Calculated properties

In₅As₄Sb (I4̄) | GFN1-xTB (tight binding) | cell volume 585.6 Å³ | number of formula units Z 2 | volume per atom 29.28 Å³
SrSc2O4 (Fd-3m) | BLYP | conventional cell volume (Z = 8) 837.1 Å³
NaAuO (I4/mmm) | DFT (r2SCAN) | unit cell volume (Z = 8) 404.4 Å³
gallium aluminum antimonide Ga₂AlSb₃ (Cm) | MACE-MPA-0 (machine-learned potential) | cell volume V 716.2 Å³ | number of atoms in the cell 24
zirconium vanadium carbide ZrVC₂ (R3̄m) | PET-OMAD-S (machine-learned potential) | conventional cell volume (hexagonal axes) 127.1 Å³ | number of atoms in the cell 12 | volume per atom 10.59 Å³
rubidium copper manganese sulfide RbCuMnS₂ (Cmme) | DFT (r2SCAN) | cell volume V (20 atoms) 427.8 Å³
sodium cobalt fluoride NaCoF₄ (P2₁/c) | r2SCAN+U | cell volume 149.8 Å³ | number of formula units Z 2 | volume per atom 12.48 Å³
Na2GeBr3Cl2I (Cm) | PET-OMat-S (machine-learned potential) | cell volume V (18 atoms) 593.3 Å³ | volume per atom 32.96 Å³
AlGa₃N₃As (Cm) | SevenNet-0 (machine-learned potential) | unit cell volume (16 atoms) 226.9 Å³
gahnite (ZnAl₂O₄) | DFT (r2SCAN) | unit cell volume (56 atoms) 527.0 Å³ | volume per atom 9.410 Å³
ruthenium cobalt nickel silicide RuCo₂NiSi₈ (P2/m) | DFT (PBEsol) | conventional cell volume 157.8 Å³ | number of atoms in the cell 12
NaGeH (P2₁/m) | DFT (r2SCAN) | cell volume V (Z = 2) 105.3 Å³ | volume per atom 17.55 Å³